compound	space group	method	result
Cr₄AgZnTe₈	F4̄3m	PET-OMat-S (machine-learned potential)	unit cell volume (56 atoms) 1510 Å³; volume per atom 26.96 Å³
C₄H₅N₃O₂	P1	PBEsol+D3(BJ)	volume of the unit cell (14 atoms) 128.7 Å³
SrCu₂Se₂	P3̄m1	HSE06 hybrid DFT	cell volume (Z = 1) 107.2 Å³; volume per atom 21.45 Å³
TaMoCr₂C₂	Pm	HSE06 hybrid DFT	unit cell volume (6 atoms) 67.41 Å³
Mg₃B₄	R3̄m	revTPSS	unit cell volume (hexagonal axes, 21 atoms) 236.2 Å³
SnGa₂O₄	Ama2	DFT (PBEsol)	unit cell volume (28 atoms) 414.3 Å³
Ta3Ni	Pm-3m	DFT (PBE)	unit cell volume 66.45 Å³; number of formula units Z 1
SnSi₃	Cmcm	DFT (PBEsol)	volume of the unit cell 369.4 Å³; number of formula units Z 4
ThNi₂Pt₃	P6/mmm	r2SCAN meta-GGA	volume of the unit cell (6 atoms) 99.24 Å³
SrAlGaS₂Se₂	Ama2	r2SCAN meta-GGA	unit cell volume 714.1 Å³; number of atoms in the cell 28
Ti₃Tl	Pm3̄m	r2SCAN meta-GGA	volume of the unit cell 75.32 Å³; number of formula units Z 1
Sc₄Se₅	P2₁/c	r2SCAN+rVV10	cell volume (Z = 4) 788.4 Å³
Na₂CdSiSe₄	I4̄2m	MS0	cell volume (16 atoms) 446.5 Å³; volume per atom 27.91 Å³
CsAu₂	P6/mmm	PET-MAD-S 1.6 (machine-learned potential)	cell volume V 99.92 Å³; number of atoms in the cell 3
PdGa₃	Pnma	r2SCAN meta-GGA	cell volume V 264.8 Å³; number of formula units Z 4
Ca₂Sc₂O₅	Pbam	r2SCAN meta-GGA	volume of the unit cell 446.8 Å³; number of atoms in the cell 36